Within r2SCAN, Ni3CoSi8 [Pm-3m, no. 221] (temp. 600 K) is found to have a third- to second-order force ratio F3/F2 in percent at classical thermal displacements of 20, a percentage share of four-phonon interactions in the scattering of heat-conducting phonons of 11 and a percent of lattice heat conduction due to interband phonon tunneling of 5.

Within r²SCAN+U, MoGa2InO6 [C2/c, no. 15] (temp. 600 K) is found to have a third- to second-order force ratio F3/F2 in percent at classical thermal displacements of 23, a percentage share of four-phonon interactions in the scattering of heat-conducting phonons of 8 and a percent of lattice heat conduction due to interband phonon tunneling of 5.